DFT results

Calculations on ordered HfS0.5Se0.5Te (P3m1) with r2SCAN+D3(BJ) yield a conventional cell volume (12 atoms) of 325.7 Å³.
Calculations on Pd3Cd (Pm-3m) with DFT-r2SCAN yield a conventional cell volume (Z = 1) of 63.84 Å³ and a volume per atom of 15.96 Å³.
Calculations on GeS (P3m1) with DFT (LDA) yield a conventional cell volume (2 atoms) of 41.61 Å³.
Calculations on In4P2AsSb (P3m1) with DFT-r2SCAN yield a conventional cell volume of 229.5 Å³ and a number of formula units Z of 1.
With DFT-r2SCAN, we obtain for platinum (Pt) a conventional cell volume (4 atoms) of 61.17 Å³.
With MACE-MPA-0 (machine-learned potential), we obtain for Cs2LiInCl6 (R-3m) a conventional cell volume (hexagonal axes) of 1776 Å³ and a number of formula units Z of 6.
With r2SCAN+rVV10, we obtain for CsCl-type HfOs a conventional cell volume of 33.82 Å³ and a number of formula units Z of 1.
Calculations on Zr5TiRu4 (P4/mmm) with DFT-r2SCAN yield a conventional cell volume of 179.1 Å³ and a number of atoms in the cell of 10.
With DFT-r2SCAN, we obtain for BeOsPb (I4mm) a conventional cell volume of 96.34 Å³ and a number of formula units Z of 2.
With r2SCAN+rVV10, we obtain for Na3TlAt4 (Cmmm) a conventional cell volume of 610.2 Å³ and a number of formula units Z of 2.
With SevenNet-l3i5 (machine-learned potential), we obtain for ordered ZrGe0.5Si0.5O4 (Pmmm) a conventional cell volume (12 atoms) of 133.1 Å³.
With PET-OMAD-S (machine-learned potential), we obtain for Y2VRh3 (R-3m) a conventional cell volume (hexagonal axes, Z = 3) of 309.3 Å³ and a volume per atom of 17.18 Å³.
With vdW-DF-C09, we obtain for MgHf2Sn (P4/mmm) a conventional cell volume of 83.29 Å³, a number of formula units Z of 1 and a volume per atom of 20.82 Å³.
Calculations on SrY3Mg4 (P4/mmm) with DFT-r2SCAN yield a conventional cell volume of 237.0 Å³ and a number of atoms in the cell of 8.
Calculations on Co3NiSi8 (I4/mmm) with DFT-PBE yield a conventional cell volume of 311.5 Å³ and a number of formula units Z of 2.
Calculations on Sc2(SeO3)3 (P63/m) with r2SCAN+rVV10 yield a conventional cell volume (Z = 2) of 424.2 Å³.